Computed values

Within r²SCAN, ZrHf3C2Se2 (space group P3m1) is found to have an E above hull of 0.0 meV atom⁻¹, a crystal binding energy relative to isolated atoms of 6.96 eV per atom, an electronic density of states at the Fermi level N(E_F) of 0.16 per eV per atom, an unrenormalised electronic heat capacity coefficient of 3.04 mJ/(mol K²), a mass density of 10.48 g/cm^3 and a spin-orbit-corrected formation energy per atom of -1.327 eV per atom.

Within r²SCAN, LaIrGe2 (space group Immm) is found to have an E above hull of 28 meV atom⁻¹, a crystal binding energy relative to isolated atoms of 5.57 eV per atom, an electronic density of states at the Fermi level N(E_F) of 0.42 per eV per atom, an unrenormalised electronic heat capacity coefficient of 3.96 mJ/(mol K²), a mass density of 9.64 g/cm^3 and a spin-orbit-corrected formation energy per atom of -0.865 eV per atom.

calcium cobalt copper nitride (Ca2CoCuN) (space group P4/mmm) was studied in r²SCAN, where its E above hull equals 138 meV atom⁻¹, its crystal binding energy relative to isolated atoms equals 3.92 eV per atom, its electronic density of states at the Fermi level N(E_F) equals 0.41 per eV per atom, its unrenormalised electronic heat capacity coefficient equals 4.85 mJ/(mol K²) and its mass density equals 4.12 g/cm^3.

the Zr-Cr-Mn-Co compound Zr2CrMnCo2 (space group Cmcm) (-3% equibiaxial strain in (100)) was studied in PBEsol+DMFT, where its Sommerfeld parameter γ equals 34.794 mJ/(mol K²).

Within r²SCAN, ErTaO4 (space group C2/c) is found to have a S_vib at 50 K of 8.4 J/(mol K), a S_vib at 100 K of 31.8 J/(mol K), a S_vib at 200 K of 79.8 J/(mol K), a S_vib at 298 K of 120.6 J/(mol K), a S_vib at 600 K of 210.0 J/(mol K) and a S_vib at 1000 K of 282.6 J/(mol K).

the V-Ru-In compound V2Ru3In (space group P-3m1) (double counting: fixed, bands: pbesol, kelvin: 600) was studied in PBEsol+DMFT at 600 K with a fixed double counting, where its minimum of the magnetic-ion character at the VBM and at the CBM (DMFT, 0 if gapless or if the gap is set by a wide band) equals 0.00 % and its electronic heat capacity coefficient by DMFT equals 19.38 mJ/(mol K²).

magnesium zirconium rhodium germanide (Mg2ZrRh4Ge) (space group P4/mmm) was studied in r²SCAN, where its E above hull equals 12 meV atom⁻¹, its crystal binding energy relative to isolated atoms equals 5.10 eV per atom, its electronic density of states at the Fermi level N(E_F) equals 0.24 per eV per atom, its unrenormalised electronic heat capacity coefficient equals 4.56 mJ/(mol K²) and its mass density equals 8.65 g/cm^3.

the Y-Mg-Ag-Al compound Y2MgAg4Al3 (space group P-4m2) was studied in r²SCAN, where its E above hull equals 98 meV atom⁻¹, its crystal binding energy relative to isolated atoms equals 3.52 eV per atom, its electronic density of states at the Fermi level N(E_F) equals 0.61 per eV per atom, its unrenormalised electronic heat capacity coefficient equals 14.5 mJ/(mol K²) and its mass density equals 5.81 g/cm^3.

Within r2SCAN+rVV10, Cm4BCl5 (space group C2/m) is found to have an E above hull of 16 meV atom⁻¹, a crystal binding energy relative to isolated atoms of 4.78 eV per atom, an electronic density of states at the Fermi level N(E_F) of 0.11 per eV per atom, an unrenormalised electronic heat capacity coefficient of 0.31 ×10⁻⁴ k_B/K per atom, a mass density of 7.60 g/cm^3 and a total moment μ_tot of 0.00 μB per formula unit.

Within PBEsol+DMFT, the Ir-Ni-Cu compound IrNi3Cu4 (space group Cmm2) is found to have a Sommerfeld parameter γ of 32.736 mJ/(mol K²).

the Y-Au compound Y3Au (space group Cmcm) was studied in r²SCAN, where its E above hull equals 44 meV atom⁻¹, its crystal binding energy relative to isolated atoms equals 4.43 eV per atom, its electronic density of states at the Fermi level N(E_F) equals 0.85 per eV per atom, its unrenormalised electronic heat capacity coefficient equals 8.04 mJ/(mol K²), its mass density equals 6.66 g/cm^3 and its spin-orbit-corrected formation energy per atom equals -0.513 eV per atom.

the Ag-Ga-Al compound Ag2Ga6Al (space group R3) was studied in r²SCAN, where its E above hull equals 119 meV atom⁻¹, its crystal binding energy relative to isolated atoms equals 2.83 eV per atom, its electronic density of states at the Fermi level N(E_F) equals 0.33 per eV per atom, its unrenormalised electronic heat capacity coefficient equals 6.93 mJ/(mol K²) and its mass density equals 6.77 g/cm^3.

Within r²SCAN, the Hf-Pd-In compound Hf2Pd2In (space group P4/mbm) is found to have an E above hull of 10 meV atom⁻¹, a crystal binding energy relative to isolated atoms of 5.34 eV per atom, an electronic density of states at the Fermi level N(E_F) of 0.47 per eV per atom, an unrenormalised electronic heat capacity coefficient of 5.50 mJ/(mol K²), a mass density of 12.01 g/cm^3 and a spin-orbit-corrected formation energy per atom of -0.676 eV per atom.

cobalt aluminum germanide (Co5Al4Ge) (space group P4/mmm) (-0.5% [001] uniaxial strain) was studied in PBEsol+DMFT, where its Sommerfeld parameter γ equals 23.08 mJ/(mol K²).

Within PBEsol+DMFT, the Ta-Co-Pt-Al compound TaCoPtAl (space group Pmma) is found to have a Sommerfeld parameter γ of 11.224 mJ/(mol K²).

Within r2SCAN+rVV10, Ag2MnGeTe4 (space group I-42m) is found to have a S_vib at 50 K of 80.8 J/(mol K), a S_vib at 100 K of 169.6 J/(mol K), a S_vib at 200 K of 289.6 J/(mol K), a S_vib at 298 K of 365.6 J/(mol K), a S_vib at 600 K of 502.4 J/(mol K) and a S_vib at 1000 K of 604.0 J/(mol K).

the V-Ru compound VRu8 (space group I4/mmm) was studied in PBEsol+DMFT, where its Sommerfeld parameter γ equals 34.560 mJ/(mol K²).

Within r²SCAN, the Y-Co-Zn compound Y3Co8Zn (space group R3m) is found to have an E above hull of 85 meV atom⁻¹, a crystal binding energy relative to isolated atoms of 4.39 eV per atom, an electronic density of states at the Fermi level N(E_F) of 0.89 per eV per atom, an unrenormalised electronic heat capacity coefficient of 25.2 mJ/(mol K²) and a mass density of 7.55 g/cm^3.

Within r2SCAN+rVV10, amorphous Si0.4Al0.38B0.22O1.3N0.27 (remark: a learned potential made the glass) is found to have a vibrational entropy at 300 K of 1.56 k_B per atom and a vibrational zero-point energy of 106 meV atom⁻¹.

Am2MnSbO7 (space group Imma) was studied in r2SCAN+U, where its E above hull equals 16 meV atom⁻¹, its electronic density of states at the Fermi level N(E_F) equals 0.39 per eV per atom, its unrenormalised electronic heat capacity coefficient equals 10.0 mJ/(mol K²), its mass density equals 9.08 g/cm^3 and its spin-orbit-corrected formation energy per atom equals -2.621 eV per atom.

Within r²SCAN, NiPd2Pt2 (space group I4/mmm) is found to have an E above hull of 0.0 meV atom⁻¹, a crystal binding energy relative to isolated atoms of 4.94 eV per atom, an electronic density of states at the Fermi level N(E_F) of 0.83 per eV per atom, an unrenormalised electronic heat capacity coefficient of 9.75 mJ/(mol K²), a mass density of 15.38 g/cm^3 and a spin-orbit-corrected formation energy per atom of -0.089 eV per atom.

Within r2SCAN+rVV10, K6MnS4 (space group P63mc) is found to have a S_vib at 50 K of 47 J/(mol K), a S_vib at 100 K of 147 J/(mol K), a S_vib at 200 K of 302 J/(mol K), a S_vib at 298 K of 405 J/(mol K), a S_vib at 600 K of 592 J/(mol K) and a S_vib at 1000 K of 730 J/(mol K).

Within r²SCAN, Sc4PdAg3 (space group P4/mmm) is found to have an E above hull of 3 meV atom⁻¹, a crystal binding energy relative to isolated atoms of 4.03 eV per atom, an electronic density of states at the Fermi level N(E_F) of 0.68 per eV per atom, an unrenormalised electronic heat capacity coefficient of 12.80 mJ/(mol K²) and a mass density of 6.53 g/cm^3.

Within r²SCAN, BaSrAg2 (space group Amm2) is found to have an E above hull of 8 meV atom⁻¹, a crystal binding energy relative to isolated atoms of 2.66 eV per atom, an electronic density of states at the Fermi level N(E_F) of 0.68 per eV per atom, an unrenormalised electronic heat capacity coefficient of 6.40 mJ/(mol K²) and a mass density of 5.37 g/cm^3.